{"compound": "trigonal ZnCdEu2Ge2", "space_group": "P3m1, No. 156", "method": "hybrid DFT (HSE06)", "calculated band gap [eV]": 0.0}
{"compound": "monoclinic Zn2AgCu3Si2Te8", "space_group": "C2, No. 5", "system": "biaxial ε∥ = +1%, (010) plane", "method": "DFT (r2SCAN)", "calculated band gap [eV]": 0.4}
{"compound": "rhombohedral Cd3Zn2S3Se2", "space_group": "R3m, No. 160", "method": "DFT (r2SCAN)", "density [g/cm³]": 4.943, "mean distance to the nearest neighbour [Å]": 2.475, "lattice constant a [Å]": 4.067, "lattice constant c [Å]": 50.82, "mean distance from the Zn site to its 4 nearest neighbours [Å]": 2.426}
{"compound": "monolayer InSe on VSe2", "method": "r2SCAN+rVV10", "unrelaxed work of separation [J/m²]": 0.249, "spacing [Å]": 3.42, "work function of the contact [eV]": 5.23, "change of vacuum level on adding the sheet [eV]": -0.100}
{"compound": "orthorhombic C2H5LiO2", "space_group": "Pbca, No. 61", "method": "r2SCAN+rVV10", "formation energy [eV/atom]": -0.7}
{"compound": "cubic GaAuLi2", "space_group": "F-43m, No. 216", "method": "DFT (r2SCAN)", "interband ε2 (3 eV)": 1.4, "interband ε2 (5 eV)": 9.8}
{"compound": "orthorhombic GaCoS", "space_group": "Pmn21, No. 31", "system": "constrained to the IrGaS lattice", "method": "PBEsol+DMFT", "largest lasting moment of a d shell in the paramagnet [μB]": 0.340, "largest instantaneous moment of a d shell [μB]": 1.473, "mass enhancement of the quasiparticles": 1.455}
{"compound": "orthorhombic Ru2La2SiGe", "space_group": "Imma, No. 74", "method": "DFT (r2SCAN)", "volume [Å³/atom]": 22}